* tetragonal Zr₂Ir₂Sn intermetallic (No. 127): r2SCAN meta-GGA reflection dip wavelength λ_dip 460 nm, dip reflectance 49 %
* tetragonal MgTiCu₄Zn₂ intermetallic (No. 123): r2SCAN meta-GGA reflection dip wavelength λ_dip 530 nm, dip reflectance 46 %
* orthorhombic La₃MgIr₂ intermetallic (No. 72): r2SCAN meta-GGA reflection dip wavelength λ_dip 510 nm, dip reflectance 37 %
* tetragonal CaMg₂Au₄ intermetallic (No. 139): r2SCAN meta-GGA reflection dip wavelength λ_dip 650 nm, dip reflectance 58 %
* orthorhombic SmNiGa intermetallic (No. 62): r2SCAN meta-GGA reflection dip wavelength λ_dip 400 nm, dip reflectance 44 %
* rhombohedral Ba₃Pd₂Pt₇ intermetallic (No. 166): r2SCAN meta-GGA reflection dip wavelength λ_dip 720 nm, dip reflectance 55 %
* V5Mo4Mn (P4/mmm): r2SCAN meta-GGA reflection dip wavelength λ_dip 420 nm, dip reflectance 54 %
* Ca2RhCu (P21/m): r2SCAN meta-GGA reflection dip wavelength λ_dip 440 nm, dip reflectance 46 %
* Sr2PdSi3 (Fmmm): r2SCAN meta-GGA reflection dip wavelength λ_dip 550 nm, dip reflectance 34 %
* tetragonal CaLa₂YRu intermetallic (No. 123): r2SCAN meta-GGA reflection dip wavelength λ_dip 520 nm, dip reflectance 49 %
* Heusler Ir₂MnAl: r2SCAN meta-GGA reflection dip wavelength λ_dip 500 nm, dip reflectance 47 %
* monoclinic ordered Y₃AuTe₀.₅Se₁.₅ (No. 12): r2SCAN+rVV10 reflection dip wavelength λ_dip 400 nm, dip reflectance 21 %
* cubic Mg₃ZrIr₄ intermetallic (No. 229): r2SCAN meta-GGA reflection dip wavelength λ_dip 750 nm, dip reflectance 46 %
* trigonal Fe₇Co₂ intermetallic (No. 164): r2SCAN meta-GGA reflection dip wavelength λ_dip 410 nm, dip reflectance 50 %
* tetragonal thallium copper selenide TlCuSe₂ (No. 122): r2SCAN meta-GGA reflection dip wavelength λ_dip 400 nm, dip reflectance 16 %
* Y5GeTe5 (C2/m): r2SCAN+rVV10 reflection dip wavelength λ_dip 610 nm, dip reflectance 28 %
* monoclinic RhGeS₃ (No. 11): r2SCAN+rVV10 reflection dip wavelength λ_dip 520 nm, dip reflectance 39 %
* tetragonal Ta₂Pd₉Au intermetallic (No. 123): r2SCAN meta-GGA reflection dip wavelength λ_dip 430 nm, dip reflectance 59 %
* orthorhombic Ta₄RhIr₃ intermetallic (No. 47): r2SCAN meta-GGA reflection dip wavelength λ_dip 740 nm, dip reflectance 38 %
* tetragonal TiNiRhSn intermetallic (No. 119): r2SCAN meta-GGA reflection dip wavelength λ_dip 660 nm, dip reflectance 50 %
* hexagonal calcium nickel phosphide Ca₅Ni₉P₇ (No. 174): r2SCAN meta-GGA reflection dip wavelength λ_dip 480 nm, dip reflectance 39 %
* La5SbSe4 (Immm): r2SCAN+rVV10 reflection dip wavelength λ_dip 670 nm, dip reflectance 17 %
* hexagonal LaInAl intermetallic (No. 187): r2SCAN meta-GGA reflection dip wavelength λ_dip 520 nm, dip reflectance 43 %
* tetragonal BaLaAu₂ intermetallic (No. 123): r2SCAN meta-GGA reflection dip wavelength λ_dip 420 nm, dip reflectance 21 %
* AuSn3P2 (I4/mmm): r2SCAN meta-GGA reflection dip wavelength λ_dip 520 nm, dip reflectance 69 %
* CaMo2Si2C (P4/mmm): r2SCAN meta-GGA reflection dip wavelength λ_dip 400 nm, dip reflectance 42 %
* monoclinic palladium arsenide PdAs₄ (No. 14): r2SCAN meta-GGA reflection dip wavelength λ_dip 620 nm, dip reflectance 41 %
* orthorhombic TiZnSn intermetallic (No. 65): r2SCAN meta-GGA reflection dip wavelength λ_dip 400 nm, dip reflectance 44 %
* rhombohedral CaRuIr₂Ga₄ intermetallic (No. 166): r2SCAN meta-GGA reflection dip wavelength λ_dip 560 nm, dip reflectance 48 %
* monoclinic calcium silver germanide CaAgGe₂ (No. 11): r2SCAN meta-GGA reflection dip wavelength λ_dip 650 nm, dip reflectance 39 %
* SrLaCo2Si2 (P4mm): r2SCAN meta-GGA reflection dip wavelength λ_dip 430 nm, dip reflectance 34 %
* tetragonal Ti₅Co₄Ag intermetallic (No. 123): r2SCAN meta-GGA reflection dip wavelength λ_dip 600 nm, dip reflectance 46 %